First-principles data

- LuOI (P4/nmm): r2SCAN+rVV10 vibrational entropy (50 K) 16.5 J/(mol K), vibrational entropy (100 K) 41.1 J/(mol K), vibrational entropy (200 K) 76.2 J/(mol K), vibrational entropy (298 K) 101.1 J/(mol K), vibrational entropy (600 K) 149.4 J/(mol K), vibrational entropy (1000 K) 186.9 J/(mol K)
- TaV2B (Cmcm): r2SCAN energy above hull 72 meV/atom, cohesive energy 6.36 eV/atom, states at Fermi level 0.68 per eV per atom, unenhanced Sommerfeld coefficient 6.36 mJ/(mol K²), density 9.80 g/cm³, formation energy with spin-orbit coupling -0.485 eV/atom
- AlZr3N2 (P63/mmc): r2SCAN vibrational entropy (50 K) 5.4 J/(mol K), vibrational entropy (100 K) 30.0 J/(mol K), vibrational entropy (200 K) 85.8 J/(mol K), vibrational entropy (298 K) 131.4 J/(mol K), vibrational entropy (600 K) 225.6 J/(mol K), vibrational entropy (1000 K) 300.0 J/(mol K)
- Y5Ag2Te (I4/mcm): r2SCAN energy above hull 32 meV/atom, cohesive energy 4.11 eV/atom, states at Fermi level 0.61 per eV per atom, unenhanced Sommerfeld coefficient 11.52 mJ/(mol K²), density 6.04 g/cm³, formation energy with spin-orbit coupling -0.529 eV/atom
- NbCrB4 (Immm): r2SCAN energy above hull 48 meV/atom, cohesive energy 6.30 eV/atom, states at Fermi level 0.27 per eV per atom, unenhanced Sommerfeld coefficient 3.78 mJ/(mol K²), density 5.97 g/cm³
- SrPtAl2 (Cmcm): r2SCAN energy above hull 0.0 meV/atom, cohesive energy 4.55 eV/atom, states at Fermi level 0.45 per eV per atom, unenhanced Sommerfeld coefficient 4.24 mJ/(mol K²), density 6.26 g/cm³, formation energy with spin-orbit coupling -0.884 eV/atom
- Zn4MnS5 (P3m1): r2SCAN isochoric heat capacity (50 K) 60 J/(mol K), isochoric heat capacity (100 K) 129 J/(mol K), isochoric heat capacity (200 K) 202 J/(mol K), isochoric heat capacity (298 K) 225 J/(mol K), isochoric heat capacity (600 K) 243 J/(mol K), isochoric heat capacity (1000 K) 247 J/(mol K)
- VMoRuPt (Pmmm): r2SCAN energy above hull 61 meV/atom, cohesive energy 5.87 eV/atom, states at Fermi level 0.73 per eV per atom, unenhanced Sommerfeld coefficient 6.88 mJ/(mol K²), density 12.89 g/cm³, formation energy with spin-orbit coupling -0.303 eV/atom